First-principles data

r2SCAN gives monoclinic Ag3Mg9La (#12) a La 5d contribution to N(EF) in states per eV per La atom of 1.77, a La 4f contribution to N(EF) in states per eV per La atom of 0.096 and an Ag 4d contribution to N(EF) in states per eV per Ag atom of 0.036.
r2SCAN gives orthorhombic Rh6ULi5 (#65) a U 6d contribution to N(EF) in states per eV per U atom of 0.31, a U 5f contribution to N(EF) in states per eV per U atom of 0.58 and a Rh 4d contribution to N(EF) in states per eV per Rh atom of 0.54.
r2SCAN predicts that tetragonal Ga2CuPtCa (#119) has a Ca 3d contribution to N(EF) in states per eV per Ca atom of 0.41, a Pt 5d contribution to N(EF) in states per eV per Pt atom of 0.35, a Cu 3d contribution to N(EF) in states per eV per Cu atom of 0.13, a Ga 4s contribution to N(EF) in states per eV per Ga atom of 0.055 and a Ga 4p contribution to N(EF) in states per eV per Ga atom of 0.52.
r2SCAN+rVV10 gives orthorhombic VTe3 (#63) a V 3d contribution to N(EF) in states per eV per V atom of 0.67, a Te 5s contribution to N(EF) in states per eV per Te atom of 0.012 and a Te 5p contribution to N(EF) in states per eV per Te atom of 0.26.
r2SCAN gives tetragonal Al2MnTi (#123) a Ti 3d contribution to N(EF) in states per eV per Ti atom of 0.93, a Mn 3d contribution to N(EF) in states per eV per Mn atom of 0.78 and an Al 3p contribution to N(EF) in states per eV per Al atom of 0.19.
r2SCAN predicts that hexagonal InY2N (#194) has an Y 4d contribution to N(EF) in states per eV per Y atom of 0.81, an In 5s contribution to N(EF) in states per eV per In atom of 0.038, an In 5p contribution to N(EF) in states per eV per In atom of 0.37 and a N 2p contribution to N(EF) in states per eV per N atom of 0.037.
r2SCAN gives cubic InPtRuZr (#216) a Zr 4d contribution to N(EF) in states per eV per Zr atom of 0.39, a Ru 4d contribution to N(EF) in states per eV per Ru atom of 0.46, a Pt 5d contribution to N(EF) in states per eV per Pt atom of 0.31, an In 5s contribution to N(EF) in states per eV per In atom of 0.032 and an In 5p contribution to N(EF) in states per eV per In atom of 0.21.
r2SCAN+rVV10 gives orthorhombic Y3Te4 (#55) an Y 4d contribution to N(EF) in states per eV per Y atom of 0.52, a Te 5s contribution to N(EF) in states per eV per Te atom of 0.002 and a Te 5p contribution to N(EF) in states per eV per Te atom of 0.041.
r2SCAN gives trigonal Sc3CSbN (#164) a Sc 3d contribution to N(EF) in states per eV per Sc atom of 0.26, a C 2p contribution to N(EF) in states per eV per C atom of 0.19, a Sb 5s contribution to N(EF) in states per eV per Sb atom of 0.018, a Sb 5p contribution to N(EF) in states per eV per Sb atom of 0.35 and a N 2p contribution to N(EF) in states per eV per N atom of 0.036.
r2SCAN gives orthorhombic TlBe2Hf2 (#65) a Hf 5d contribution to N(EF) in states per eV per Hf atom of 0.68, a Tl 6s contribution to N(EF) in states per eV per Tl atom of 0.006 and a Tl 6p contribution to N(EF) in states per eV per Tl atom of 0.25.
r2SCAN+rVV10 gives beta-Bi2Pd a Pd 4d contribution to N(EF) in states per eV per Pd atom of 0.24, a Bi 6s contribution to N(EF) in states per eV per Bi atom of 0.032 and a Bi 6p contribution to N(EF) in states per eV per Bi atom of 0.44.
r2SCAN gives hexagonal RhSc6As2 (#189) a Sc 3d contribution to N(EF) in states per eV per Sc atom of 0.61, a Rh 4d contribution to N(EF) in states per eV per Rh atom of 0.18, an As 4s contribution to N(EF) in states per eV per As atom of 0.008 and an As 4p contribution to N(EF) in states per eV per As atom of 0.048.
r2SCAN gives rhombohedral Ag4MgCa2Ba (#166) a Ba 5d contribution to N(EF) in states per eV per Ba atom of 0.98, a Ca 3d contribution to N(EF) in states per eV per Ca atom of 0.56 and an Ag 4d contribution to N(EF) in states per eV per Ag atom of 0.024.
r2SCAN gives ScZrCo2 (Fm-3m) a Sc 3d contribution to N(EF) in states per eV per Sc atom of 0.24, a Zr 4d contribution to N(EF) in states per eV per Zr atom of 0.57 and a Co 3d contribution to N(EF) in states per eV per Co atom of 0.17.
r2SCAN gives cubic AuPd6Te (#225) a Pd 4d contribution to N(EF) in states per eV per Pd atom of 0.85, an Au 5d contribution to N(EF) in states per eV per Au atom of 0.17, a Te 5s contribution to N(EF) in states per eV per Te atom of 0.068 and a Te 5p contribution to N(EF) in states per eV per Te atom of 0.84.
r2SCAN gives LaPd3Ge2 (P63/mmc) a La 5d contribution to N(EF) in states per eV per La atom of 0.63, a La 4f contribution to N(EF) in states per eV per La atom of 0.075, a Pd 4d contribution to N(EF) in states per eV per Pd atom of 0.26, a Ge 4s contribution to N(EF) in states per eV per Ge atom of 0.040 and a Ge 4p contribution to N(EF) in states per eV per Ge atom of 0.40.
r2SCAN predicts that Sc3RhGa2AlSn2 (Amm2) has a Sn 5p contribution to N(EF) in states per eV per Sn atom of 0.086.
r2SCAN+rVV10 gives cubic Pd4AgTe8 (#216) an Ag 4d contribution to N(EF) in states per eV per Ag atom of 0.099, a Pd 4d contribution to N(EF) in states per eV per Pd atom of 0.33, a Te 5s contribution to N(EF) in states per eV per Te atom of 0.028 and a Te 5p contribution to N(EF) in states per eV per Te atom of 0.63.
r2SCAN gives hexagonal Gd5Si3C (#193) a Gd 5d contribution to N(EF) in states per eV per Gd atom of 0.57, a Gd 4f contribution to N(EF) in states per eV per Gd atom of 0.038, a Si 3p contribution to N(EF) in states per eV per Si atom of 0.58 and a C 2p contribution to N(EF) in states per eV per C atom of 0.52.
r2SCAN predicts that tetragonal La3Si2 (#127) has a La 5d contribution to N(EF) in states per eV per La atom of 1.01, a La 4f contribution to N(EF) in states per eV per La atom of 0.072 and a Si 3p contribution to N(EF) in states per eV per Si atom of 0.22.
r2SCAN gives orthorhombic Ag3Pd3Mg2 (#47) a Pd 4d contribution to N(EF) in states per eV per Pd atom of 0.11 and an Ag 4d contribution to N(EF) in states per eV per Ag atom of 0.021.
r2SCAN predicts that orthorhombic Ga8Pd3Sr3 (#71) has a Sr 4d contribution to N(EF) in states per eV per Sr atom of 0.23, a Pd 4d contribution to N(EF) in states per eV per Pd atom of 0.14, a Ga 4s contribution to N(EF) in states per eV per Ga atom of 0.025 and a Ga 4p contribution to N(EF) in states per eV per Ga atom of 0.27.
r2SCAN predicts that CaIr2Ga9 (P6/mmm) has a Ca 3d contribution to N(EF) in states per eV per Ca atom of 0.16, an Ir 5d contribution to N(EF) in states per eV per Ir atom of 0.13, a Ga 4s contribution to N(EF) in states per eV per Ga atom of 0.021 and a Ga 4p contribution to N(EF) in states per eV per Ga atom of 0.12.
r2SCAN gives tetragonal AuPt4Ni5 (#123) a Ni 3d contribution to N(EF) in states per eV per Ni atom of 1.36, a Pt 5d contribution to N(EF) in states per eV per Pt atom of 0.56 and an Au 5d contribution to N(EF) in states per eV per Au atom of 0.17.